DFT results

| Crystal | Space group | Theory | Result |
|---|---|---|---|
| hexagonal Mg₃Cu₂Ag₃ | P-62m | GGA-PBEsol | unit cell volume 130.5 Å³; number of atoms in the cell 8 |
| TaVO5 | Pm | PET-OMAD-S (machine-learned potential) | unit cell volume (Z = 1) 86.56 Å³; volume per atom 12.37 Å³ |
| cubic CuCoAl₂ | Fm-3m | PET-OMat-S (machine-learned potential) | unit cell volume (16 atoms) 198.4 Å³ |
| monoclinic Gd₂RuO₅ | C2 | r²SCAN | unit cell volume 415.4 Å³; number of formula units Z 4 |
| PdAg6 | R-3m | GGA-PBEsol | unit cell volume (hexagonal axes) 344.6 Å³; number of formula units Z 3 |
| monoclinic Pb₆SeTe₅ | C2/m | PET-OMAD-S (machine-learned potential) | unit cell volume (Z = 2) 782.4 Å³ |
| orthorhombic Nb₂Ni₃Zn | Fmmm | r²SCAN | unit cell volume (48 atoms) 634.1 Å³; volume per atom 13.21 Å³ |
| cubic BeCd₃Se₄ | P-43m | MACE-MPA-0+D3(BJ) (machine-learned potential) | unit cell volume (8 atoms) 201.5 Å³ |
| TiRhAl5 | P4/mmm | PET-OMat-S (machine-learned potential) | unit cell volume (Z = 1) 113.9 Å³ |
| tetragonal SrCaTi₂O₆ | P4mm | GGA-PBEsol | unit cell volume 116.6 Å³; number of formula units Z 1 |
| ZrSnS3 | Pnma | r2SCAN+rVV10 | unit cell volume 479.8 Å³; number of atoms in the cell 20; volume per atom 23.99 Å³ |
| monoclinic Ba₄CuAu₂Zn | Cm | r²SCAN | unit cell volume 1091 Å³; number of atoms in the cell 32 |
| monoclinic HfZr₂Ti₆CN₂ | Cm | AM05 | unit cell volume 357.7 Å³; number of formula units Z 2; volume per atom 14.91 Å³ |
| Ba2CuO2Cl2 | I4/mmm | r2SCAN+rVV10 | unit cell volume 274.0 Å³; number of atoms in the cell 14; volume per atom 19.57 Å³ |
| Li2IrSi | F-43m | r²SCAN | unit cell volume 193.9 Å³; number of formula units Z 4; volume per atom 12.12 Å³ |
| CaPb2S3 | I4/mmm | LDA | unit cell volume (Z = 2) 287.5 Å³; volume per atom 23.95 Å³ |